DFT results

CaBr2·H2O (No. 62) by r2SCAN+SOC → valence spin splitting 0.00 meV, valence spin splitting coefficient α 0.00 eV Å, conduction spin splitting 0.00 meV, conduction spin splitting coefficient α 0.00 eV Å
Pt2B (P63/mmc) by GGA-PBEsol → volume 13 Å³ per atom
chalcopyrite CuAlS2, electron carriers by r2SCAN+SOC → Seebeck coefficient at 900 K (doping 1e+18 per cm³) -630 μV/K, Seebeck coefficient at 900 K (doping 1e+19 per cm³) -434 μV/K, Seebeck coefficient at 900 K (doping 1e+20 per cm³) -248 μV/K, Seebeck coefficient at 900 K (doping 1e+21 per cm³) -100 μV/K
Pd3Te4 (C2/m), (20-1) surface by RPA, on RPBE's structures → adsorption energy of CO in the RPA -0.03 eV